Computed values

Within r²SCAN, orthorhombic BaMgTe2O7 (space group Ama2, No. 40) is found to have an elastic constant (C44) of 27.5 GPa, an elastic constant (C55) of 57.6 GPa and an elastic constant (C66) of 34.5 GPa.

monoclinic Ag-Au-Zn compound Ag2Au2Zn7 (space group C2/m, No. 12) was studied in r²SCAN, where its elastic constant (C44) equals 54.0 GPa, its elastic constant (C55) equals 33.5 GPa, its elastic constant (C66) equals 54.8 GPa, its elastic constant (C15) equals -3.0 GPa, its elastic constant (C25) equals -4.1 GPa and its elastic constant (C35) equals -0.4 GPa.

Within r²SCAN, V4CrRu (space group Cmmm) is found to have an elastic constant (C11) of 373 GPa, an elastic constant (C12) of 143 GPa, an elastic constant (C13) of 207 GPa, an elastic constant (C22) of 416 GPa, an elastic constant (C23) of 142 GPa and an elastic constant (C33) of 372 GPa.

Within r2SCAN+rVV10, trigonal CrSeS (space group P-3m1, No. 164) is found to have an elastic constant (C11) of 138 GPa, an elastic constant (C12) of 37.2 GPa, an elastic constant (C13) of 12.5 GPa, an elastic constant (C33) of 36.0 GPa, an elastic constant (C44) of 7.3 GPa and an elastic constant (C14) of -0.7 GPa.

Lu5Y11O24 (space group P1) was studied in r²SCAN, where its elastic constant (C45) equals 9.6 GPa, its elastic constant (C46) equals 0.5 GPa and its elastic constant (C56) equals 0.5 GPa.

Within r²SCAN, tetragonal W-Pd-Cu compound WPd6Cu (space group P4/mmm, No. 123) is found to have an elastic constant (C11) of 330 GPa, an elastic constant (C12) of 110 GPa, an elastic constant (C13) of 173 GPa, an elastic constant (C33) of 295 GPa, an elastic constant (C44) of 127 GPa and an elastic constant (C66) of 42.3 GPa.

triclinic CaH4P2O8 (space group P-1, No. 2) was studied in r²SCAN, where its elastic constant (C45) equals 6.8 GPa, its elastic constant (C46) equals 6.2 GPa and its elastic constant (C56) equals -5.2 GPa.

Within r²SCAN, monoclinic AgZnAsS3 (space group Cc, No. 9) is found to have an elastic constant (C46) of -8.8 GPa.

Within r2SCAN+U, triclinic Mn7(HPO4)4(PO4)2 (space group P-1, No. 2) is found to have an elastic constant (C45) of -2.5 GPa, an elastic constant (C46) of -2.1 GPa and an elastic constant (C56) of -2.7 GPa.

Within r²SCAN, monoclinic Zr-Co-Ru compound Zr8Co2Ru (space group C2/m, No. 12) is found to have an elastic constant (C46) of 5.1 GPa.

Within r²SCAN, tetragonal Sr-Sc-In compound Sr4ScIn5 (space group P4/mmm, No. 123) is found to have an elastic constant (C11) of 48.7 GPa, an elastic constant (C12) of 29.1 GPa, an elastic constant (C13) of 30.6 GPa, an elastic constant (C33) of 49.7 GPa, an elastic constant (C44) of 34.7 GPa and an elastic constant (C66) of 34.3 GPa.

Within r²SCAN, tetragonal hafnium platinum arsenide (HfPt5As) (space group P4/mmm, No. 123) is found to have an elastic constant (C11) of 278 GPa, an elastic constant (C12) of 193 GPa, an elastic constant (C13) of 164 GPa, an elastic constant (C33) of 257 GPa, an elastic constant (C44) of 45.6 GPa and an elastic constant (C66) of 97.1 GPa.

Within r²SCAN, orthorhombic silver copper sulfide (AgCuS) (space group Pnma, No. 62) is found to have an elastic constant (C44) of 20.7 GPa, an elastic constant (C55) of 9.8 GPa and an elastic constant (C66) of 11.1 GPa.

TeSO4 (space group Cc) was studied in r²SCAN, where its elastic constant (C11) equals 63.9 GPa, its elastic constant (C12) equals 6.4 GPa, its elastic constant (C13) equals 20.8 GPa, its elastic constant (C22) equals 73.4 GPa, its elastic constant (C23) equals -0.6 GPa and its elastic constant (C33) equals 42.2 GPa.

monoclinic FeSn2(BO3)2 (space group C2/m, No. 12) was studied in r2SCAN+U+rVV10, where its elastic constant (C44) equals 12.3 GPa, its elastic constant (C55) equals 18.7 GPa, its elastic constant (C66) equals 24.7 GPa, its elastic constant (C15) equals -0.9 GPa, its elastic constant (C25) equals -2.1 GPa and its elastic constant (C35) equals -0.9 GPa.

Within r²SCAN, orthorhombic Ta-Nb-Ni compound TaNbNi6 (space group Pmm2, No. 25) is found to have an elastic constant (C44) of 91.7 GPa, an elastic constant (C55) of 72.4 GPa and an elastic constant (C66) of 56.0 GPa.

Within r²SCAN, hexagonal hafnium cobalt phosphide (Hf6CoP2) (space group P-62m, No. 189) is found to have an elastic constant (C11) of 265 GPa, an elastic constant (C12) of 97.9 GPa, an elastic constant (C13) of 99.8 GPa, an elastic constant (C33) of 245 GPa and an elastic constant (C44) of 111 GPa.

Within r²SCAN, orthorhombic V-Ni-Ga compound V2Ni3Ga (space group Cmmm, No. 65) is found to have an elastic constant (C11) of 231 GPa, an elastic constant (C12) of 133 GPa, an elastic constant (C13) of 169 GPa, an elastic constant (C22) of 225 GPa, an elastic constant (C23) of 188 GPa and an elastic constant (C33) of 253 GPa.

Within r2SCAN+rVV10, trigonal CrTeBr (space group P3m1, No. 156) is found to have an elastic constant (C11) of 82.8 GPa, an elastic constant (C12) of 20.6 GPa, an elastic constant (C13) of 10.2 GPa, an elastic constant (C33) of 27.0 GPa, an elastic constant (C44) of 7.0 GPa and an elastic constant (C14) of -3.1 GPa.

Within r2SCAN+rVV10, orthorhombic Cu2CdSiTe2Se2 (space group Fmm2, No. 42) is found to have an elastic constant (C11) of 101 GPa, an elastic constant (C12) of 33.9 GPa, an elastic constant (C13) of 53.4 GPa, an elastic constant (C22) of 106 GPa, an elastic constant (C23) of 50.5 GPa and an elastic constant (C33) of 77.9 GPa.

Within r²SCAN, tetragonal Ag2AuGeS4 (space group I-42m, No. 121) is found to have an elastic constant (C11) of 80.6 GPa, an elastic constant (C12) of 62.9 GPa, an elastic constant (C13) of 58.8 GPa, an elastic constant (C33) of 79.9 GPa, an elastic constant (C44) of 20.8 GPa and an elastic constant (C66) of 31.9 GPa.

Within r²SCAN, monoclinic Sc2OSe2 (space group C2/m, No. 12) is found to have an elastic constant (C11) of 123 GPa, an elastic constant (C12) of 38.9 GPa, an elastic constant (C13) of 33.3 GPa, an elastic constant (C22) of 185 GPa, an elastic constant (C23) of 37.3 GPa and an elastic constant (C33) of 100 GPa.

Within r2SCAN+rVV10, monoclinic Sc4Te4Se (space group C2/m, No. 12) is found to have an elastic constant (C44) of 33.6 GPa, an elastic constant (C55) of 38.7 GPa, an elastic constant (C66) of 46.5 GPa, an elastic constant (C15) of -1.0 GPa, an elastic constant (C25) of -7.7 GPa and an elastic constant (C35) of 14.7 GPa.

Within r2SCAN+U, Cu3Mn4O12 (space group Im-3) is found to have an elastic constant (C11) of 395 GPa, an elastic constant (C12) of 126 GPa and an elastic constant (C44) of 104 GPa.

Within r²SCAN, orthorhombic Sc2SbO (space group Pmmn, No. 59) is found to have an elastic constant (C44) of 30.8 GPa, an elastic constant (C55) of 32.9 GPa and an elastic constant (C66) of 91.2 GPa.

Within r2SCAN+U, monoclinic calcium nickel iridium oxide (Ca2NiIrO6) (space group C2/m, No. 12) is found to have an elastic constant (C46) of -11.2 GPa.

Within r2SCAN+rVV10, monoclinic La6As2TeSe3 (space group C2/m, No. 12) is found to have an elastic constant (C46) of -11.9 GPa.

tetragonal Y-Rh-Sn compound YRh4Sn6 (space group I-42m, No. 121) was studied in r²SCAN, where its elastic constant (C11) equals 206 GPa, its elastic constant (C12) equals 70.4 GPa, its elastic constant (C13) equals 78.3 GPa, its elastic constant (C33) equals 222 GPa, its elastic constant (C44) equals 53.3 GPa and its elastic constant (C66) equals 37.1 GPa.

monoclinic C6H6LiNO4 (space group P21/c, No. 14) was studied in r2SCAN+rVV10, where its elastic constant (C44) equals 9.9 GPa, its elastic constant (C55) equals 13.7 GPa, its elastic constant (C66) equals 8.3 GPa, its elastic constant (C15) equals 8.0 GPa, its elastic constant (C25) equals 3.7 GPa and its elastic constant (C35) equals 11.2 GPa.

monoclinic SrCa(O2)2 (space group C2, No. 5) was studied in r²SCAN, where its elastic constant (C46) equals 1.2 GPa.

Within r²SCAN, monoclinic tantalum oxide (Ta2O5) (space group Cm, No. 8) is found to have an elastic constant (C11) of 298 GPa, an elastic constant (C12) of 106 GPa, an elastic constant (C13) of 82.1 GPa, an elastic constant (C22) of 255 GPa, an elastic constant (C23) of 66.3 GPa and an elastic constant (C33) of 290 GPa.

Within r²SCAN, monoclinic hafnium zirconium oxide (HfZrO) (space group P21/c, No. 14) is found to have an elastic constant (C44) of 111 GPa, an elastic constant (C55) of 116 GPa, an elastic constant (C66) of 110 GPa, an elastic constant (C15) of -1.0 GPa, an elastic constant (C25) of -1.1 GPa and an elastic constant (C35) of 1.9 GPa.